## monoclinic Li4Cd (C2/m, #12)
DFT (r2SCAN) results
unscreened plasma energy of free electrons: 6.35 eV
least unscreened plasma energy over polarisations: 6.26 eV
lowest plasmon: 8.20 eV
plasmonic quality −ε1/ε2 at 633 nm: 4.4
sunlight absorbed by an opaque piece: 17 %
daylight through a 10 nm film: 65 %

## tetragonal IrAl4Ge (I4_1/amd, #141)
DFT (r2SCAN) results
unscreened plasma energy of free electrons: 4.97 eV
lowest plasmon: 17.17 eV
sunlight absorbed by an opaque piece: 48 %
daylight through a 10 nm film: 25 %
width of hyperbolic range: 0.00 eV
mean interband ε2 from 800 to 2500 nm: 12

## tetragonal Sc2TaAl9 (P4/mmm, #123)
DFT (r2SCAN) results
unscreened plasma energy of free electrons: 5.52 eV
lowest plasmon: 16.29 eV
plasmonic quality −ε1/ε2 at 633 nm: 0.17
sunlight absorbed by an opaque piece: 37 %
daylight through a 10 nm film: 23 %
width of hyperbolic range: 0.00 eV

## monoclinic Ca2PtGaO6 (P2_1/c, #14)
DFT (r2SCAN) results
unscreened plasma energy of free electrons: 1.71 eV
lowest plasmon: 0.99 eV
width of clear window above plasmon: 0.25 eV
sunlight absorbed by an opaque piece: 78 %
daylight through a 10 nm film: 88 %
width of hyperbolic range: 0.00 eV

## rhombohedral Pt3Zn3Ga (R-3m, #166)
DFT (r2SCAN) results
unscreened plasma energy of free electrons: 4.90 eV
least unscreened plasma energy over polarisations: 4.79 eV
lowest plasmon: 13.14 eV
plasmonic quality −ε1/ε2 at 633 nm: 1.0
sunlight absorbed by an opaque piece: 31 %
daylight through a 10 nm film: 39 %

## orthorhombic Sr5LaMg6 (Immm, #71)
DFT (r2SCAN) results
unscreened plasma energy of free electrons: 2.80 eV
least unscreened plasma energy over polarisations: 2.51 eV
lowest plasmon: 9.41 eV
plasmonic quality −ε1/ε2 at 633 nm: 0.50
sunlight absorbed by an opaque piece: 38 %
daylight through a 10 nm film: 41 %

## BaAg3Ga2 (Cmcm)
DFT (r2SCAN) results
unscreened plasma energy of free electrons: 3.50 eV
least unscreened plasma energy over polarisations: 3.00 eV
lowest plasmon: 9.70 eV
plasmonic quality −ε1/ε2 at 633 nm: 0.52
sunlight absorbed by an opaque piece: 37 %
daylight through a 10 nm film: 30 %

## hexagonal Hf6CuIn2 (P-62m, #189)
DFT (r2SCAN) results
unscreened plasma energy of free electrons: 3.84 eV
least unscreened plasma energy over polarisations: 1.69 eV
lowest plasmon: 14.69 eV
sunlight absorbed by an opaque piece: 45 %
daylight through a 10 nm film: 24 %
width of hyperbolic range: 0.00 eV